r²SCAN gives Ni3Pd (Pmm2) an energy above hull of 110 meV/atom, a cohesive energy of 4.41 eV/atom, a states at Fermi level of 1.30 per eV per atom, an unenhanced Sommerfeld coefficient of 12.24 mJ/(mol K²) and a density of 9.88 g/cm³.
r²SCAN predicts that La2Mn12GaGe11 (Cm) has an energy above hull of 106 meV/atom, a cohesive energy of 3.79 eV/atom, a states at Fermi level of 0.35 per eV per atom, an unenhanced Sommerfeld coefficient of 21.1 mJ/(mol K²) and a density of 6.93 g/cm³.
r²SCAN predicts that Sr2AgO2F2 (I4/mmm) has an energy above hull of 11 meV/atom, a cohesive energy of 4.74 eV/atom, a states at Fermi level of 0.08 per eV per atom, an unenhanced Sommerfeld coefficient of 1.26 mJ/(mol K²) and a density of 5.41 g/cm³.
r²SCAN predicts that CrRh2 (I4/mmm) has an energy above hull of 38 meV/atom, a cohesive energy of 4.90 eV/atom, a states at Fermi level of 0.99 per eV per atom, an unenhanced Sommerfeld coefficient of 7.05 mJ/(mol K²) and a density of 10.56 g/cm³.